Calculated properties

Crystal	Space group	Case	Functional	Remark	Result	experiment
CuAgZnSiSe4	I-4	-	PBEsol	-	bulk modulus K 67 GPa	-
tetragonal NaInSnF6	P42nm, No. 102	-	r²SCAN shifted to the HSE06 gap	-	direct absorption edge (α = 1 μm⁻¹) 4.88 eV; calculated E_onset − E_g 0.05 eV; direct absorption edge (α = 10 μm⁻¹) 4.89 eV; optical absorption coefficient for vertical transitions at a wavelength of 589 nm 0.00 per μm; ideal solar cell efficiency for a 0.5 μm thick absorber with direct absorption only 0.0 %	-
trigonal HfTi2S2Se4	P3m1, No. 156	-	r²SCAN+D3(BJ)	-	DOS within ~0.2 eV of E_F 0.128 states/eV per atom; polycrystalline shear modulus in the Voigt-Reuss-Hill approximation 27.09 GPa; polycrystalline Young's modulus (Hill) 65.94 GPa; single-crystal elastic constant C11 133.8 GPa; single-crystal elastic constant C12 28.10 GPa; single-crystal elastic constant C13 10.03 GPa	-
triclinic CuTc2O8	P-1, No. 2	-	r²SCAN+rVV10	-	energy above the convex hull 0.0 meV atom⁻¹; cohesive energy E_c 5.00 eV per atom; mass density 4.13 g/cm³	-
Ni2In-type CaH2	-	-	r²SCAN	-	E_form -0.61 eV per atom	CaH2 (Pnma): formation enthalpy -181.5 kJ/mol (single crystal, 298 K)
tetragonal SrRu2AsP	I4mm, No. 107	-	r²SCAN	-	bulk modulus K 90 GPa	-
trigonal RbSrPuBr6	P-31c, No. 163	-	r²SCAN+rVV10	-	saturation magnetization 0.16 T	-
tetragonal Ba3FeSbO7	I4mm, No. 107	T/K = 600	r²SCAN+U	-	median mean free path (MFP) of heat-conducting phonons 14 nm; thermal-conductivity-weighted median phonon group velocity 2.6 km s⁻¹; median τ of heat-carrying phonons 5.4 ps	-
AgAsF6	R-3	electrons	HSE06+SOC	-	peak τ-scaled power factor σS²/τ at 300 K 3.3 ×10¹⁰ W/(m K² s); peak τ-scaled power factor σS²/τ at 600 K 9.2 ×10¹⁰ W/(m K² s); peak τ-scaled power factor σS²/τ at 900 K 17 ×10¹⁰ W/(m K² s)	-
orthorhombic HfSn2	Cmcm, No. 63	-	r²SCAN	-	ε_2^inter(0.5 eV) 62; ε_2^inter(0.75 eV) 42; ε_2^inter(1 eV) 34; ε_2^inter(1.25 eV) 30; ε_2^inter(1.5 eV) 30; ε_2^inter(2 eV) 26	-
orthorhombic CeGa	Cmcm, No. 63	-	r²SCAN	-	average QTAIM atomic volume of Ce 25.5 Å3; average QTAIM atomic volume of Ga 27.2 Å3	-
triclinic C18H18N2O8	P-1, No. 2	-	HSE06	-	calculated lowest direct bandgap 4.06 eV; calculated energy gap including spin-orbit interaction 4.06 eV	-
monoclinic MgNiIr5CdB2	P2/m, No. 10	(10-3) slab, without spin polarization	r²SCAN	-	γ_surf 2.13 J m⁻²	-
tetragonal Fe2Ni9Sb	P4/mmm, No. 123	Sb-121 Mossbauer data	r²SCAN	-	Sb Mössbauer isomer shift with respect to InSb 2.95 mm/s; Sb Mössbauer quadrupole coupling constant e²qQ -2.89 mm/s; antimony electric field gradient (V_zz) 6.60 ×10²¹ V/m²; asymmetry parameter η of the Sb EFG tensor 0.00	-
tetragonal C5H12O4	I-4, No. 82	at 2 GPa	DSH	-	calculated min. direct gap 9.493 eV	-
monoclinic NiH6I2	C2/m, No. 12	-	r²SCAN+rVV10	-	calculated lowest direct bandgap 0.76 eV; calculated energy gap including spin-orbit interaction 0.66 eV	-
hexagonal ordered MnSb0.5As0.5	P-6m2, No. 187	-	r²SCAN	-	volume per atom 19.6 Å³ per atom	-
Mg2HgZnTe4	P3m1	-	PBEsol	-	min. optical phonon freq. at Γ (imag. as negative) 20.72 1/cm	-
monoclinic Ba2Sr3Ga2	C2/m, No. 12	-	r²SCAN	-	resistivity–mean free path product along the worst axis 156 ×10⁻¹⁶ Ω m²; charge-current spin polarization P_j -16 %	-
tetragonal CeCu2Si2	I4/mmm, No. 139	-	r²SCAN	-	single-crystal elastic constant C33 198 GPa; single-crystal elastic constant C44 90.9 GPa; single-crystal elastic constant C66 68.0 GPa	-
tetragonal Ag2CoF6	P42/mnm, No. 136	-	r²SCAN+U	-	saturation magnetization 0.28 T; spin polarisation at the Fermi level 100 %	-
Ba2BiInSe5	Cmc21	electrons	HSE06+SOC	-	peak τ-scaled power factor σS²/τ at 300 K 8.1 ×10¹⁰ W/(m K² s); peak τ-scaled power factor σS²/τ at 600 K 16 ×10¹⁰ W/(m K² s); peak τ-scaled power factor σS²/τ at 900 K 22 ×10¹⁰ W/(m K² s)	-
orthorhombic CsMg3CdAs3	Pmm2, No. 25	neutral Cs vacancy defect, 32-site supercell, all Δμ = 0 relative to the elemental phases	HSE06	doubtful: it includes the strain energy of another functional's geometry	E_f 3.15 eV	-
monoclinic SrCaBi3	C2/c, No. 15	-	PBEsol	-	DOS within ~0.4 eV of E_F 0.422 states/eV per atom; polycrystalline shear modulus in the Voigt-Reuss-Hill approximation 16.57 GPa; polycrystalline Young's modulus (Hill) 43.67 GPa; highest Γ-point phonon frequency of the simulation cell 157.8 1/cm; mixing enthalpy with respect to Immm Ca2Bi3 and Immm Sr2Bi3 8.359 meV atom⁻¹; isotropic Poisson ratio (VRH) 0.318	-